We ran DFT (LDA) on LaSbS2Br2 (No. 14) and found that its volume of the conventional unit cell is 1251 Å³ and its number of formula units Z is 8.

When Rh5Zn (P4/mmm) is calculated with SOGGA, the conventional cell volume is 79.82 Å³, the number of atoms in the cell is 6 and the volume per atom is 13.30 Å³.

When LiBeN (lithium beryllium nitride) (No. 14) is calculated with SevenNet-l3i5+D3(BJ) (machine-learned potential), the unit cell volume (12 atoms) is 98.19 Å³.

We ran DFT-r2SCAN on Sr12Au6N (strontium gold nitride) (No. 148) and found that its cell volume (hexagonal axes) is 2010 Å³, its number of formula units Z is 3 and its volume per atom is 35.27 Å³.

When PbScSbBr2 (No. 187) is calculated with rVV10, the cell volume is 214.2 Å³ and the number of formula units Z is 1.

When Hf2CN (No. 166) is calculated with DFT-PBE, the volume of the conventional unit cell (hexagonal axes) is 145.5 Å³ and the number of atoms in the cell is 12.

We ran DFT-HSE06 on HgCuSI (No. 33) and found that its volume of the conventional unit cell (16 atoms) is 433.0 Å³.

We ran DFT-r2SCAN on the Na-Pd-Tl compound NaPd4Tl6 (No. 121) and found that its unit-cell volume is 523.6 Å³, its number of atoms in the cell is 22 and its volume per atom is 23.80 Å³.

When Th2Sb3Se (P4mm) is calculated with DFT-r2SCAN, the cell volume V (Z = 1) is 171.2 Å³.

We ran DFT-r2SCAN on spinel cadmium aluminate and found that its cell volume (56 atoms) is 589.6 Å³.

We ran DFT-r2SCAN on Ni2Cu5Zn2 (Cm) and found that its cell volume V is 207.5 Å³ and its number of atoms in the cell is 18.

When CdHfN2 (cadmium hafnium nitride) (No. 141) is calculated with PET-OMat-S (machine-learned potential), the conventional cell volume (Z = 4) is 206.6 Å³.